- Zr4SnGe (Imma, #74): PET-OMat-S (machine-learned potential) unit cell volume 520.8 Å³, number of formula units Z 4
- Ba2RuSnO6 (Fm-3m): PBE unit cell volume (Z = 4) 563.2 Å³
- ordered Cd0.6Hg0.4Se0.2Te0.8 (R3m, #160): r2SCAN+D3(BJ)-ATM cell volume V (hexagonal axes) 1007 Å³, number of atoms in the cell 30
- antifluorite Na2Se (Fm-3m, #225): PET-OMAD-S (machine-learned potential) unit cell volume 312.1 Å³, number of atoms in the cell 12
- WRu3Al2 (P4/mmm, #123): PET-MAD-S 1.6 (machine-learned potential) cell volume 82.88 Å³, number of atoms in the cell 6
- CSi7 (I-42m): LDA cell volume V 269.7 Å³, number of formula units Z 2
- SrZn2As2 (P-3m1, #164): HSE06 unit cell volume 113.2 Å³, number of atoms in the cell 5, volume per atom 22.65 Å³
- paratellurite (TeO2): MACE-MPA-0 (machine-learned potential) unit cell volume (Z = 4) 193.3 Å³, volume per atom 16.11 Å³
- Sr2CaNi3Si6 (C2/m): TM volume of the unit cell (24 atoms) 433.3 Å³, volume per atom 18.06 Å³
- TiRuSi (P-62m): PET-OMat-S (machine-learned potential) unit cell volume 129.4 Å³, number of formula units Z 3
- C15 LaRh2 (Fd-3m): r2SCAN unit cell volume (Z = 8) 447.8 Å³, volume per atom 18.66 Å³
- CsMgI3 (P6_3/mmc, #194): MACE-MPA-0 (machine-learned potential) volume of the conventional unit cell 430.7 Å³, number of formula units Z 2
- Ti4NO (I4_1md, #109): SevenNet-0 (machine-learned potential) cell volume V (Z = 4) 298.9 Å³
- La3Cu4P4O2 (I4/mmm, #139): MACE-MPA-0 (machine-learned potential) volume of the conventional unit cell (Z = 2) 434.7 Å³
- Sn3Ge4Si3 (Cm): SevenNet-0 (machine-learned potential) cell volume V 521.6 Å³, number of formula units Z 2
- Ca4Si9O19F6 (P2, #3): r2SCAN unit cell volume (76 atoms) 1028 Å³, volume per atom 13.52 Å³
- LaPd4Sn2 (P4_2/mnm, #136): r2SCAN unit cell volume 279.1 Å³, number of formula units Z 2
- Nb3W3Zn4 (Amm2, #38): PBE unit cell volume 315.3 Å³, number of formula units Z 2, volume per atom 15.76 Å³
- LiTiIrSn (F-43m): PBEsol volume of the unit cell 243.1 Å³, number of formula units Z 4
- MoP2 (Cmc2_1, #36): PET-OMat-S (machine-learned potential) volume of the unit cell 177.3 Å³, number of atoms in the cell 12
- Ba2PbGeO6 (P2_1, #4): PBEsol volume of the conventional unit cell 359.8 Å³, number of atoms in the cell 20
- ordered HgS0.5Se0.5 (Cm, #8): PET-OMAD-S (machine-learned potential) cell volume (16 atoms) 432.2 Å³
- YTaO3(TeO3) (P2_1, #4): PBE volume of the unit cell (18 atoms) 244.6 Å³, volume per atom 13.59 Å³
- Te2Se (R3m, #160): LDA unit-cell volume (hexagonal axes) 264.0 Å³, number of atoms in the cell 9